DFT results

r2SCAN meta-GGA run on intermetallic GdCuGa3 in I4mm finished: largest sphere-integrated spin magnetic moment = 7.10 μ_B
r2SCAN meta-GGA run on intermetallic YCo3Cu2 in P6/mmm finished: largest sphere-integrated spin magnetic moment = 1.74 μ_B
r2SCAN meta-GGA run on intermetallic W2FeIr9 in P4/mmm finished: largest sphere-integrated spin magnetic moment = 3.47 μ_B
r2SCAN meta-GGA run on chromium manganese gallium carbide (CrMnGaC) in P-3m1 finished: largest sphere-integrated spin magnetic moment = 2.37 μ_B
r²SCAN+U run on sodium calcium plutonium oxide (Na2CaPuO4) in P2/m finished: largest sphere-integrated spin magnetic moment = 3.52 μ_B
r2SCAN meta-GGA run on intermetallic FeRuRh6 in P4/mmm finished: largest sphere-integrated spin magnetic moment = 3.38 μ_B
r2SCAN meta-GGA run on scandium chromium rhodium boride (Sc2CrRh5B2) in P4/mbm finished: largest sphere-integrated spin magnetic moment = 3.09 μ_B, ΔE (lowest non-altermagnetic order minus lowest altermagnetic order) = -53 meV per magnetic atom
r²SCAN+U run on Na2NiZr(P2O7)2 in P1 finished: largest sphere-integrated spin magnetic moment = 1.74 μ_B
r²SCAN+U+rVV10 run on cobalt plutonium bromide (Co2PuBr8) in C2/m finished: largest sphere-integrated spin magnetic moment = 4.09 μ_B
r2SCAN meta-GGA run on uranium manganese silicide (UMn2Si2) in I4/mmm finished: largest sphere-integrated spin magnetic moment = 3.13 μ_B
r2SCAN meta-GGA run on BiIr2O6 in P-31m finished: largest sphere-integrated spin magnetic moment = 0.55 μ_B
r²SCAN+rVV10 run on nickel chromium telluride (NiCr2Te2) in Ibam finished: largest sphere-integrated spin magnetic moment = 3.32 μ_B, ΔE (lowest non-altermagnetic order minus lowest altermagnetic order) = -250 meV per magnetic atom